Simulation summary

Q: What does DFT (r2SCAN) give for Mg<sub>3</sub>Rh<sub>4</sub>Ge [P4/mmm]?
A: The energy above hull is 0.0 meV/atom, the cohesive energy is 4.47 eV/atom, the states at Fermi level is 0.31 per eV per atom, the unenhanced Sommerfeld coefficient is 5.76 mJ/(mol K²) and the density is 8.12 g/cm³.